Computed values

We ran r2SCAN+D4 on Bi4Se4I3Cl [Cm] and found that its E_f is -0.64 eV per atom. When HfZrTiNi4As2P2 [Pm, no. 6] is calculated with hybrid DFT (HSE06) (remark: doubtful: it includes the strain energy of another functional's geometry), the E_f is -1.00 eV per atom. We ran DFT (r2SCAN) on CrRhIr2 [Amm2] and found that its E_f is -0.18 eV per atom. When Mg4HfGe3O12 [P-1, no. 2] is calculated with WC (remark: doubtful: it includes the strain energy of another functional's geometry), the E_f is -2.41 eV per atom. When La2AlWN5 [P21/c] is calculated with DFT (r2SCAN), the E_f is -1.41 eV per atom. When Sc2Ge [P4/nmm, no. 129] is calculated with DFT (r2SCAN), the E_f is -0.76 eV per atom. When NbZrAg [I4mm, no. 107] is calculated with hybrid DFT (HSE06) (remark: doubtful: it includes the strain energy of another functional's geometry), the E_f is 0.10 eV per atom. We ran DFT (r2SCAN) on ScIn3S6 [P21/m, no. 11] and found that its E_f is -1.04 eV per atom. When Ga3Ge2 [I4/mmm, no. 139] is calculated with DFT (r2SCAN), the E_f is 0.23 eV per atom. When Ba4CaIr3O12 [C2/m, no. 12] is calculated with DFT (r2SCAN), the E_f is -2.11 eV per atom. When YO(OH) [P21/m] is calculated with r2SCAN+rVV10, the E_f is -2.92 eV per atom. We ran DFT-PBEsol on NaNbF3 [Imma] (remark: doubtful: the cells may be in different spin or electronic states, so their differences needn't come from the stated change) and found that its E_f is -2.07 eV per atom.